Calculated properties

Within MACE-MPA-0 (machine-learned potential), CaLa₂TiO₆ (R3̄, #148) is found to have a cell volume (hexagonal axes, Z = 3) of 416.7 Å³.
Cd₄SnSTe₂Se₂ (C2/m, #12) was studied in PET-OMat-S (machine-learned potential), where its unit cell volume equals 523.4 Å³, its number of atoms in the cell equals 20 and its volume per atom equals 26.17 Å³.
Within HISS, TiO₂ (Pna2₁, #33) is found to have a unit cell volume (12 atoms) of 284.0 Å³.
CoNiCu₃ (Imm2, #44) was studied in GGA-PBEsol, where its unit-cell volume (Z = 2) equals 109.3 Å³.
Within r2SCAN+SOC, HfNb3Ru2N6 (P3m1) is found to have a cell volume (Z = 1) of 130.6 Å³.
Within PET-OMAD-S (machine-learned potential), LaScPt₂Zn (I4̄m2, #119) is found to have a unit cell volume (Z = 2) of 203.8 Å³ and a volume per atom of 20.38 Å³.
wurtzite GaN (P63mc) was studied in PET-MAD-S 1.6 (machine-learned potential), where its cell volume (Z = 2) equals 45.48 Å³.
Within GGA-PBEsol, Mn₂Co (Fmmm, #69) is found to have a volume of the conventional unit cell of 127.0 Å³ and a number of formula units Z of 4.